First-principles data

crystal & symmetry & lab value & theory & remark & result \\
\hline
RbKNiH6 & P3m1 & - & HSE06 & - & calculated minimum direct energy gap 4.36 eV; calculated fundamental gap including spin–orbit effects 4.28 eV \\
rhombohedral Sr₆YFe(BO₃)₆ & R3̄, No. 148 & - & HSE06 & - & calculated minimum direct energy gap 4.00 eV \\
Na2CoTe2F & P-3m1 & - & HSE06 & - & calculated minimum direct energy gap 1.16 eV; calculated fundamental gap including spin–orbit effects 0.00 eV \\
orthorhombic Na₂AlVF₇ & Imma, No. 74 & - & HSE06 & - & calculated minimum direct energy gap 3.48 eV \\
rhombohedral LaBO₃ & R3m, No. 160 & LaBO3 (high-temperature monoclinic, P21/m): density = 5.12 g/cm³ (X-ray density) & HSE06 & - & calculated minimum direct energy gap 6.39 eV; mass density 5.33 g/cm3; decomposition energy (negative if stable) 87 meV/atom \\
chalcopyrite BeSnAs₂ & - & - & HSE06 & - & calculated minimum direct energy gap 1.51 eV; calculated fundamental gap including spin–orbit effects 1.19 eV \\
KNaS3 & Cmc21 & - & HSE06 & - & calculated minimum direct energy gap 2.43 eV; calculated fundamental gap including spin–orbit effects 2.34 eV \\
tetragonal ordered Hg₀.₅Zn₀.₅SiAs₂ & I4̄, No. 82 & - & HSE06 & - & calculated minimum direct energy gap 1.43 eV; calculated fundamental gap including spin–orbit effects 1.32 eV \\
tetragonal Cs₂SrP₄O₁₂ & I4̄, No. 82 & - & HSE06 & - & calculated minimum direct energy gap 7.52 eV; calculated fundamental gap including spin–orbit effects 7.47 eV \\
Na2Mn3SiO6 & P31m & - & HSE06 & - & calculated minimum direct energy gap 2.97 eV; mass density 3.56 g/cm3; decomposition energy (negative if stable) 24 meV/atom \\
orthorhombic Cu₂ZnSiTe₂Se₂ & Fmm2, No. 42 & - & HSE06 & - & calculated minimum direct energy gap 1.04 eV \\
orthorhombic Sm₂SnS₅ & Pbam, No. 55 & - & r2SCAN & 4f levels left out & calculated minimum direct energy gap 0.36 eV; calculated fundamental gap including spin–orbit effects 0.29 eV; calculated min. direct gap (incl. SOC) 0.34 eV \\
trigonal Rb₂MgFeH₆ & P3̄m1, No. 164 & - & HSE06 & - & calculated minimum direct energy gap 3.70 eV; calculated fundamental gap including spin–orbit effects 3.67 eV \\
monoclinic RbSb₂O₄(PO₄) & C2/c, No. 15 & - & r2SCAN & - & calculated minimum direct energy gap 3.28 eV; calculated fundamental gap including spin–orbit effects 3.21 eV \\
triclinic NaCa₃Gd₄Ti₃Ta₄NbO₂₈ & P1, No. 1 & - & HSE06 & - & calculated minimum direct energy gap 4.49 eV \\
monoclinic Li₂CaNpF₈ & C2, No. 5 & - & r2SCAN & - & calculated minimum direct energy gap 1.73 eV; calculated fundamental gap including spin–orbit effects 1.57 eV \\